1. ZnAgCr4Te5Se3 (#8): r2SCAN volume of the unit cell 689.2 Å³, number of formula units Z 2
2. L12 Ga3Sc (#221): PBE volume of the conventional unit cell 70.11 Å³, number of formula units Z 1, volume per atom 17.53 Å³
3. LaZr2Ir2 (I4/mmm): PBEsol unit cell volume 222.2 Å³, number of atoms in the cell 10
4. Ta2SrBaN2Se4 (#107): PBEsol cell volume (20 atoms) 431.7 Å³
5. PdPtSi (#216): r2SCAN unit cell volume 184.6 Å³, number of atoms in the cell 12
6. GaIn2PAs2 (#156): PBEsol unit cell volume (6 atoms) 152.7 Å³
7. Cr3Mo8N12 (P-31m): r2SCAN unit-cell volume (Z = 1) 223.3 Å³, volume per atom 9.710 Å³
8. wolframite-type WMgO4 (#13): vdW-DF3-opt2 unit cell volume 132.2 Å³, number of formula units Z 2
9. Li6OTe2 (Fm-3m): r2SCAN unit cell volume (36 atoms) 633.2 Å³
10. Pm16TeSe7O48 (#2): r2SCAN unit cell volume (Z = 1) 946.8 Å³, volume per atom 13.15 Å³
11. ScGeNbO6 (#30): r2SCAN conventional cell volume 387.7 Å³, number of atoms in the cell 36
12. Pb4MgS4Se (#160): PET-OMAD-S (machine-learned potential) unit-cell volume (hexagonal axes) 737.0 Å³, number of formula units Z 3, volume per atom 24.57 Å³
13. BiInSSe2 (#156): r²SCAN+rVV10 cell volume 131.9 Å³, number of formula units Z 1, volume per atom 26.37 Å³
14. Pd5Ba (#191): r2SCAN unit cell volume 116.0 Å³, number of formula units Z 1
15. Rb2ScSbSe4 (R-3m): vdW-DF3-opt2 cell volume V (hexagonal axes, Z = 3) 688.1 Å³
16. VWMo2Si8 (I-4m2): PET-OMAD-S (machine-learned potential) unit cell volume 314.9 Å³, number of formula units Z 2, volume per atom 13.12 Å³
17. TiLaSi3 (#194): PBEsol cell volume (Z = 2) 186.5 Å³
18. MgHgS2 (C2/m): r2SCAN unit-cell volume 193.0 Å³, number of formula units Z 2
19. TaTi3Si4 (Pmmm): PBEsol unit cell volume (Z = 1) 115.8 Å³
20. ZnLiCsO2 (#119): HSE06 conventional cell volume (Z = 2) 153.2 Å³
21. Ca3In2O6 (I4/mmm): HSE06 unit cell volume 318.7 Å³, number of formula units Z 2, volume per atom 14.49 Å³
22. Pb2Hg3K2S8 (#5): PET-OMat-S (machine-learned potential) unit cell volume 930.3 Å³, number of formula units Z 2
23. CaBrCl (#29): r²SCAN+rVV10 unit cell volume (Z = 4) 317.5 Å³
24. Sb2Bi2Se3Te3 (#8): r²SCAN+D3(BJ) unit-cell volume (20 atoms) 617.2 Å³, volume per atom 30.86 Å³